First-principles data

Zn0.5Mg0.5S0.125Se0.875/In0.0625Al0.9375As on GaAs(110)
functional: HSE06 + SOC
hole barrier from the first layer into the second layer: -1.020 eV
computed band gap of the first layer: 2.947 eV
computed band gap of the second layer: 1.897 eV

Al1 Cu1 Se1 Te1 [Cc], electrons as charge carriers
functional: HSE06 + SOC
Seebeck coefficient at 900 K and a carrier concentration of 1e+18 cm⁻³: -454 μV/K
Seebeck coefficient at 900 K and a carrier concentration of 1e+19 cm⁻³: -274 μV/K
Seebeck coefficient at 900 K and a carrier concentration of 1e+20 cm⁻³: -179 μV/K